Simulation summary

| crystal | space group | system | functional | remark | surface formation energy [J m-2] |
|---|---|---|---|---|---|
| Al2Ag2TeS3 | C2 | (11-1) surface plane | DFT (r2SCAN) | - | 0.45 |
| Ir8Nb | I4/mmm | (110) surface plane, film thickness 11.6 Å | TM | doubtful: it includes the strain energy of another functional's geometry | 3.42 |
| MgAg2GeTe4 | I-4 | (110) surface plane | r2SCAN+rVV10 | - | 0.51 |
| LiKS | P4/nmm | (001) surface plane | DFT (r2SCAN) | - | 0.19 |